Calculations on luzonite-type In0.75Ga0.25As in #215 with r2SCAN+rVV10 yield a principal EFG component Vzz at the In site of 2.91 ×10²¹ V/m², an asymmetry parameter of the electric field gradient at In of 0.00, a magnitude of CQ(In) of 54.3 MHz, a highest nuclear quadrupole resonance frequency of indium of 9.04 MHz, a principal EFG component Vzz at the Ga site of 0.00 ×10²¹ V/m² and a principal EFG component Vzz at the As site of 2.73 ×10²¹ V/m².
Calculations on FeC4O4Br2 in #5 with r2SCAN+U+rVV10 yield an average net Bader charge per Fe atom of 1.02 e, an average net Bader charge per C atom of 1.13 e, an average net Bader charge per O atom of -1.15 e and an average net Bader charge per Br atom of -0.47 e.